DFT (r2SCAN) gives dipotassium dodecahydrododecaborate (K2B12H12) (space group Fm-3, #202) a B/G of 2.24, a longitudinal wave speed cL of 4.11 km/s, a transverse wave speed cT of 2.17 km/s, an average acoustic velocity of 2.43 km/s, a TD of 322 K and a glass limit of κ_lat of 0.93 W/(m K).
r2SCAN+rVV10 predicts that Fr2MnPo2 (space group Ibam) has an a-axis hole effective mass of 2.2 m_e and an effective mass of holes in the c direction of 3.0 m_e.
r2SCAN+rVV10 predicts that Cu1 K2 O7 V2 (space group P-421m, #113) has a K0 of 44 GPa.
r2SCAN+rVV10 predicts that Br8 La6 Te1 (space group R-3, #148) has a zz component of the La electric-field-gradient tensor in its principal axis system of -4.54 ×10²¹ V/m², a La quadrupolar asymmetry parameter ηQ of 0.51, an absolute value of eQV_zz/h at the lanthanum nucleus of 22.6 MHz, a highest nuclear quadrupole resonance frequency of lanthanum of 4.72 MHz, a zz component of the Te electric-field-gradient tensor in its principal axis system of -0.78 ×10²¹ V/m² and a Te quadrupolar asymmetry parameter ηQ of 0.00.
r2SCAN+SOC predicts that Ge3 Ir1 La1 (space group I4mm, #107) (remark: The undoped crystal's own electrons and holes change the coefficient by 10 μV/K or more up to 10²¹ per cm³ at 300 K, up to 10²¹ at 600 K and up to 10²¹ at 900 K, and the second set's often at heavier doping and lower temperature too. Those values hang on the overlap, and on giving electrons and holes the same relaxation time. HSE06 gives these bands no gap) has an undoped electrical conductivity over relaxation time at 300 K of 270 ×10¹⁸ per Ω m s, an undoped electrical conductivity over relaxation time at 600 K of 270 ×10¹⁸ per Ω m s and an undoped electrical conductivity over relaxation time at 900 K of 270 ×10¹⁸ per Ω m s.
DFT (r2SCAN) gives Cu1 Hf1 Ni1 Si2 (space group I-4m2, #119) an interband imaginary permittivity ε″ at 3 eV of 16 and an interband imaginary permittivity ε″ at 5 eV of 11.
HSE06+SOC predicts that free holes in rubidium hexafluoroscandate (Rb3ScF6) (space group Fm-3m, #225) (remark: The holes are so heavy that they may hop rather than move in bands, which the calculation assumes) has a thermopower S with 1e+18 carriers/cm³ at 900 K of 976 μV K⁻¹, a thermopower S with 1e+19 carriers/cm³ at 900 K of 777 μV K⁻¹, a thermopower S with 1e+20 carriers/cm³ at 900 K of 579 μV K⁻¹ and a thermopower S with 1e+21 carriers/cm³ at 900 K of 381 μV K⁻¹.
r2SCAN+U predicts that a neutral O vacancy in Ta2VO6 (space group P42/mnm) (site 4f at 0.31 0.31 0, O-rich) has a ΔM_tot of 0.0 Bohr magnetons.
DFT (r2SCAN) predicts that the (213) surface of La4Cu2O (space group I4/mmm) has an electron work function of 2.7 eV.
r2SCAN+rVV10 with HSE06 band edges predicts that a film of Pmc21 ScAlN2 (010) [wurtzite (10-10)] on Fm-3m SrTe (100) has a ΔEv (ScAlN2 relative to SrTe) of -0.41 eV and a ΔEc (ScAlN2 relative to SrTe) of 1.60 eV.
MACE-MPA-0 (machine-learned potential) gives La2AgAuO6 (space group Pm) an elastic-constant Debye temperature TD of 319.8 K.
r2SCAN+SOC predicts that electrons in CuAl2AsSe2 (space group I-4m2) has a (PF/τ)_max (300 K) of 4.0 ×10¹⁰ W/(m K² s), a (PF/τ)_max (600 K) of 15 ×10¹⁰ W/(m K² s) and a (PF/τ)_max (900 K) of 37 ×10¹⁰ W/(m K² s).
DFT (r2SCAN) gives wadsleyite (Mg2SiO4) (space group Imma) a K0 of 172 GPa. Experimentally, it has a bulk modulus of 167 GPa (wadsleyite (beta), anhydrous, with K' = 4.3).
DFT (r2SCAN) gives Cl as an interstitial at the interface of TiGe2(010) on Ge(001) (1.24×10¹⁴ per cm²) (remark: another sort of site lies lower; the contact is strongly strained; an idealized interface; this method failed its lab check) an E_rel of an interstitial in bulk Ge vs. the main interface site of 3.16 eV, an energy change on moving the impurity from the main interface site to the Ge site in the first atomic layer of TiGe2 of -0.15 eV, an energy of an interstitial at the interface relative to the main interface site of 0.00 eV, an E_rel of an interstitial in the TiGe2 interior vs. the main interface site of 3.71 eV and a dopant energy on the Ge sublattice deep inside TiGe2, relative to the primary interface site of 1.62 eV.
hybrid DFT (HSE06) gives a neutral C-site vacancy (site 2 of 3) in C5 F1 Ti6 (space group C2/m, #12) (36-atom cell) an electronic DOS in a window of about ±0.4 eV centered on the Fermi energy of 0.260 states/eV per atom.
hybrid DFT (HSE06) predicts that AsI3 (space group R-3) has a theoretical band gap Eg of 2.8 eV. In experiments on it, the band gap is 2.54 eV (single crystal, linear extrapolation to 0 K).
DFT (r2SCAN) gives Bi3O4F (space group P2/c) an energy above hull (E_hull) of 14 meV per atom, an E_coh of 3.90 eV per atom, a density ρ of 8.15 g/cm3 and an E_form (SOC) of -1.356 eV per atom.
DFT (r2SCAN) gives Ag1 In1 S4 Zr1 (space group Imma, #74) a zz component of the Zr electric-field-gradient tensor in its principal axis system of 2.05 ×10²¹ V/m², a Zr quadrupolar asymmetry parameter ηQ of 0.65, an absolute value of eQV_zz/h at the zirconium nucleus of 8.73 MHz and a highest nuclear quadrupole resonance frequency of zirconium of 2.45 MHz.
hybrid DFT (HSE06) gives Eu1 I8 K6 (space group Fm-3m, #225) a theoretical minimum direct energy gap of 3.62 eV and a bandgap calculated with spin–orbit coupling (SOC) of 3.29 eV.
DFT (r2SCAN) gives Eu1 Ge1 Li2 S4 (space group I-42m, #121) (+0.75% biaxial strain in the (100) plane) a maximum local spin moment of 6.548 Bohr magnetons.
SevenNet-l3i5 (machine-learned potential) gives Ag2 Ga2 Pd1 Pt3 (space group I4mm, #107) a K0 of 160 GPa.
derived from AMSET without the carriers' screening of phonons (r2SCAN's bands fitted to HSE06's, with spin-orbit coupling), and from the phonons' Boltzmann equation (r2SCAN) gives Rb2GaAlSn4 (space group Cc) (temperature: 300) a figure of merit zT at 600 K and optimal hole doping, with κl scaled from its 300 K value of 2.70.
r2SCAN+U gives O7 Sr1 V3 (space group Pnma, #62) a thermal pressure coefficient along the a axis at 300 K of 0.63 MPa/K, a ∂Pb/∂T at constant strain at 300 K of 1.4 MPa/K and a thermal pressure slope ∂Pth/∂T along c at 300 K of 0.49 MPa/K.
r2SCAN+rVV10 gives ordered HfSSe0.5Te0.5 (space group Cm, #8) (Cm order with 30% unlike pairs) a ΔEf of -1.4 eV per atom.